| Crystal | Symmetry | System | Method | Remark | Result |
|---|---|---|---|---|---|
| Ag2VO2(AsO4) | P-1, no. 2 | Sr dopant on an Ag site (Sr_Ag), atomic position 2i: 0.31, 0.6, 0.65 | DFT-HSE06 | further charges may be stable | charge-state transition level (0/+1) referenced to the VBM 1.98 eV; charge-state transition level (0/+1) under the CBM 0.92 eV |
| Cr5Ge3 | I4/mcm, no. 140 | neutral Cr-site vacancy (V_Cr), Wyckoff position 4b (0, 0.5, 0.25), in the Cr-rich limit | DFT-r2SCAN | - | unrelaxed E_form 0.74 eV; variation of the total magnetic moment 3.6 Bohr magnetons |
| amorphous HfO2–ZrO2 (60 mol% HfO2, 40 mol% ZrO2) | - | - | r2SCAN+rVV10 | a learned potential made the glass | mass density 7.93 g cm⁻³ |
| YTi4N6 | Cmcm | - | DFT-r2SCAN | - | shear modulus 159 GPa; elastic modulus (E) 391 GPa; transverse contraction ratio 0.23; ρ 5.24 g cm⁻³; incompressibility K 236 GPa; A^U 0.13 |